Simulation summary

a learned potential, on slabs that it relaxed and DFT didn't predicts that LiNiVO₄ (lithium nickel vanadate) (Imma) has an average surface energy of the equilibrium crystal shape from slabs relaxed with a machine-learned potential rather than DFT of 1.15 J m⁻², a surface area share of the dominant form in the equilibrium morphology (slabs relaxed by ML potential, not DFT) of 31 %, a flatness of the Wulff polyhedron based on surface slabs relaxed only with a machine-learned force field of 1.1, an elongation of the Wulff polyhedron based on surface slabs relaxed by a machine-learned force field instead of DFT of 1.14 and a sphericity of the equilibrium crystal shape from slabs relaxed with a machine-learning potential rather than DFT of 0.91.